We ran r2SCAN on IrAsTe [P2_13, No. 198] and found that its unit-cell volume is 238.9 Å³ and its number of formula units Z is 4. When W2O7 [I-4, No. 82] is calculated with r2SCAN, the unit-cell volume is 540.7 Å³ and the number of formula units Z is 4. When Hf4VC5 [I4/mmm] is calculated with PBEsol, the unit-cell volume (20 atoms) is 231.7 Å³ and the volume per atom is 11.59 Å³. We ran r2SCAN on RbBaHgBi [F-43m, No. 216] and found that its unit-cell volume (16 atoms) is 625.0 Å³. We ran rev-vdW-DF2 on MoSnTe4 [P3m1, No. 156] and found that its unit-cell volume is 178.2 Å³, its number of formula units Z is 1 and its volume per atom is 29.70 Å³. When Al2AsSb [P3m1] is calculated with r2SCAN, the unit-cell volume is 104.4 Å³, the number of formula units Z is 1 and the volume per atom is 26.11 Å³. We ran PET-MAD-S 1.6 (machine-learned potential) on PdPt2Se3 [Cmc2_1, No. 36] and found that its unit-cell volume is 473.7 Å³ and its number of atoms in the cell is 24. When TaNb6Pd [Pm-3, No. 200] is calculated with PBEsol, the unit-cell volume is 139.3 Å³ and the number of formula units Z is 1.